When ideal β-cristobalite GeO2 is calculated with PET-OMAD-S (machine-learned potential), the unit-cell volume is 501.2 Å³ and the number of formula units Z is 8. When AuCd3Mg2Sc2 (#115) is calculated with DFT (r2SCAN), the unit-cell volume (Z = 1) is 160.8 Å³. We ran PBE+D3(BJ) on S5SeSn3 (#8) and found that its unit-cell volume is 415.4 Å³ and its number of formula units Z is 2. When HfS4Sn (#164) is calculated with rev-vdW-DF2, the unit-cell volume (Z = 1) is 135.0 Å³.